ZnCd3Se4 [P-43m], (110) facet by DFT (r2SCAN) → surface energy 0.37 J m⁻²
RuCuTeO6 [C2/c] by DFT (r2SCAN) → Fermi-level DOS including spin-orbit effects 0.31 per eV per atom
ZnHgMgTe3 [Cm], cadmium at the mercury position, 1 in 6 by DFT (PBEsol) → substitution energy -0.50 eV
Ag7Se2S2 [Cm] by DFT (r2SCAN) → ΔH_f -0.09 eV atom⁻¹
IrP4 [P21/c] by DFT (r2SCAN) → Fermi-level DOS including spin-orbit effects 0.14 per eV per atom, E_coh with spin-orbit coupling 4.47 eV atom⁻¹
TaAs (001)/Mg (10-10), lattice match 3 by r2SCAN+rVV10 → shortest interfacial contact distance 2.68 Å, contact potential difference 0.717 eV
Ag4TeO5 [C2/c] by DFT (r2SCAN) → energy above hull (E_hull) 10 meV/atom, cohesive energy of the solid 3.34 eV atom⁻¹, density ρ 7.75 g/cm3, E_form (SOC) -0.531 eV atom⁻¹
Pd6Mg5Sc [P2/m] by DFT (r2SCAN) → ΔH_f -0.76 eV atom⁻¹
CaBa3 [P4/mmm], (110) facet, 16.9 Å film by DFT (PBEsol) → surface energy 0.39 J m⁻²
PdLaF6 [Fm-3m] by hybrid DFT (HSE06) → maximum magnitude of the atomic-sphere moment μ(Pd) 0.63 Bohr magnetons
C12H6N2O4Pb [Pmn21] by DFT (r2SCAN) → n_a 2.256, n (E ∥ b) 1.647, n (E ∥ c) 1.823
AlGa2N3 [Imm2], (010) facet, GaN-terminated, with AlN beneath, from the bulk band edges by hybrid DFT (HSE06) → surface electron affinity (EA) 2.90 eV
La8AsTe4S3 [R-3m] by r2SCAN+rVV10 → minimum La–S interatomic distance 2.95 Å, minimum La–As interatomic distance 2.98 Å, minimum La–Te interatomic distance 3.24 Å
Sn3TiO8 [Immm], oxygen vacancy, site 8m at 0.24 0 0.19 by r2SCAN with HSE06 band edges (remark: further charges may be stable) → no-phonon line energy for hole trapping by the defect in charge state 0 2.37 eV, structural relaxation energy after a defect of charge 0 captures a hole 1.31 eV, average vibrational quantum for hole capture by a center of charge 0 44 meV, lower-bound estimate of the Huang–Rhys parameter S for hole trapping in charge state 0 29.9, classical nonradiative hole-trapping barrier (defect charge 0 before capture) 0.21 eV, vertical emission energy for radiative hole capture by the 0 state 1.06 eV
MgGeAs2 (100)/ZnO (10-10) by r2SCAN+rVV10 → separation work 1.32 J m⁻², shortest interfacial contact distance 1.94 Å, interface dipole 0.65 eV
Hf2LiK3Te6 [C2/m] by r2SCAN+rVV10 → ΔH_f -1.16 eV atom⁻¹
Na2Si2O5 [P21/c] by DFT (r2SCAN) → energy above hull (E_hull) 6 meV/atom, cohesive energy of the solid 5.58 eV atom⁻¹, density ρ 2.49 g/cm3 [experimental value: density = 2.57 g/cm³ (low-temperature form)]
stannite Cu2CdSiTe4 [I-42m] by hybrid DFT (HSE06) → calculated widest gap in the density of states around E_F 1.234 eV, calculated HOMO-LUMO gap 1.234 eV
Ga3LaCaS7 [P21] by DFT (r2SCAN) → F_vib including zero-point energy at 50 K 38 meV/atom, F_vib including zero-point energy at 100 K 34 meV/atom, F_vib including zero-point energy at 200 K 17 meV/atom, F_vib including zero-point energy at 298 K -11 meV/atom, F_vib including zero-point energy at 600 K -136 meV/atom, F_vib including zero-point energy at 1000 K -362 meV/atom
amorphous La2O3, H on O's site, mean over sites by hybrid DFT (HSE06) (remark: this method failed its lab check; a learned potential made the glass; the carrier often lies away from the defect) → transition level ε(1-/0) measured from the VBM 4.01 eV, transition level ε(1-/0) measured down from the CBM 0.72 eV, transition level ε(1-/1+) measured from the VBM 4.09 eV, transition level ε(1-/1+) measured down from the CBM 0.64 eV
Nb3Ge on diamond(111) by r2SCAN with HSE06 band edges (remark: this method failed its lab check) → electron Schottky barrier 3.99 eV, hole Schottky barrier 1.31 eV
Y3Pd4 [R-3] by DFT (r2SCAN) → EPC constant λ 0.23, Σλ_ν/λ for the three lowest phonon branches (ν = 1–3) 25 %, T_c 0.00 K, T_c (anisotropic) 0.00 K, phonon-enhanced Sommerfeld coefficient 7.5 mJ/(K² mol of formula units), Fermi-level density of states g(E_F) summed over spin 0.37 per eV per atom
PtSrBaCl [P21/m] by optB86b-vdW → electronic density of states near the Fermi level (within about 0.2 eV) 0.396 states/eV per atom
π-phase Al9FeMg3Si5 by DFT (r2SCAN) → average partial charge on magnesium by Bader partitioning 1.60 e, average partial charge on iron by Bader partitioning -5.39 e, average partial charge on aluminum by Bader partitioning 1.56 e, average partial charge on silicon by Bader partitioning -2.70 e
YPd3Zn2 [P6/mmm] by DFT (r2SCAN) → volume-specific absorption cross-section σ_abs/V of a small sphere in H₂O (400–700 nm) 22 μm²/μm³, volume-specific absorption cross-section σ_abs/V of a small sphere in H₂O (700–1350 nm) 4.2 μm²/μm³
BiCoO(AsO4) [P-1] by hybrid DFT (HSE06) → calculated band gap E_g 4.02 eV
Pmn21 Cu2CdSiSe4(010) on Fm-3m Mg2Si(111) by r2SCAN+rVV10 with HSE06 band edges → E_v(Cu2CdSiSe4) - E_v(Mg2Si) -1.38 eV, E_c(Cu2CdSiSe4) - E_c(Mg2Si) -0.34 eV
AuCoS2 [R-3m], at 300 K by DFT (r2SCAN) → 50% thermal conductivity accumulation frequency at 100 nm grain size 150 1/cm, 90% thermal conductivity accumulation frequency at 100 nm grain size 253 1/cm
ZnMgRbCl5 [C2/c] by r2SCAN+rVV10 shifted to the HSE06 gap → direct optical absorption onset E_onset at 1 μm⁻¹ 6.04 eV, calculated absorption onset energy minus bandgap 0.07 eV, direct optical absorption onset E_onset at 10 μm⁻¹ 6.65 eV, α_dir(589 nm) 0.00 per μm, ideal solar cell efficiency for a 0.5 μm thick absorber with direct absorption only 0.0 %
Al2Fe3Si3 [P-1], temperature: 300 by Boltzmann equation in PET-MAD, on a structure that the potential relaxed and DFT didn't → proportion of lattice thermal conductivity due to interband phonon tunnelling at 300 K (Boltzmann transport, machine-learned interatomic potential) 4.09 %, proportion of heat-carrying phonon scattering due to 4-phonon interactions at 300 K (Peierls-Boltzmann equation, machine-learning force field) 3.5 %, phonon mean free path at which the normalized cumulative κ_L reaches 0.5 (BTE with an MLFF, T = 300 K) 38.8 nm, lattice thermal conductivity along the a axis at 300 K from the Boltzmann transport equation with a machine learning interatomic potential 9.53 W/m·K, lattice thermal conductivity along the b axis at 300 K from the Boltzmann transport equation with a machine-learning potential 10.47 W/m·K, c-axis phonon thermal conductivity κ_ph at T = 300 K (Boltzmann transport equation, MLFF) 9.36 W/m·K
PdTi2C [Cmcm] by DFT (r2SCAN) → Fermi-level DOS projected onto Ti 3d orbitals (per eV per Ti atom) 1.02, Fermi-level DOS projected onto Pd 4d orbitals (per eV per Pd atom) 0.24, Fermi-level DOS projected onto C 2p orbitals (per eV per C atom) 0.080
Bi12GeO20 [I23] by HSEsol → ΔH_f -1.25 eV atom⁻¹